Computed values

compound, space group, functional, remark, result
LaNiSb, P63/mmc, r2SCAN, -, ΔE_hull 55 meV/atom; cohesive energy E_c 4.68 eV atom⁻¹; density of states at the Fermi energy 0.34 per eV per atom; γ_bare 2.37 mJ/(mol K²); density ρ 7.42 g cm⁻³; formation energy with SOC -0.969 eV atom⁻¹
Ag6Sc5Ca, "Immm, no. 71", r2SCAN, -, ΔE_hull 24 meV/atom; cohesive energy E_c 3.54 eV atom⁻¹; density of states at the Fermi energy 0.73 per eV per atom; γ_bare 20.6 mJ/(mol K²); density ρ 6.13 g cm⁻³
Bi-alloyed Ag9In4 (Bi site fraction 3/16 on the In sublattice), -, r2SCAN, it fails the test of stability, volumetric change from elements to compound -6.07 %; formation energy (E_form) -0.0187 eV/atom; energy relative to the lowest-energy decomposition products 0.027 eV/atom
Zn3NiSr3, "C2/m, no. 12", r2SCAN, -, ΔE_hull 35 meV/atom; cohesive energy E_c 2.23 eV atom⁻¹; density of states at the Fermi energy 0.68 per eV per atom; γ_bare 11.27 mJ/(mol K²); density ρ 4.59 g cm⁻³
delafossite AlAgO2, "R-3m, no. 166", r2SCAN, -, S_298.15 69.64 J/(mol K)
Sn3InPd12, "P4/mmm, no. 123", r2SCAN, -, ΔE_hull 10 meV/atom; cohesive energy E_c 4.33 eV atom⁻¹; density of states at the Fermi energy 0.50 per eV per atom; γ_bare 18.7 mJ/(mol K²); density ρ 11.33 g cm⁻³; formation energy with SOC -0.487 eV atom⁻¹
In3MgSr3, "C2/m, no. 12", r2SCAN, -, ΔE_hull 27 meV/atom; cohesive energy E_c 2.52 eV atom⁻¹; density of states at the Fermi energy 0.77 per eV per atom; γ_bare 12.74 mJ/(mol K²); density ρ 4.40 g cm⁻³
Mo2W2Si7Ge, "I4mm, no. 107", PBEsol+DMFT, -, electronic heat capacity coefficient 2.32 mJ/(mol K²)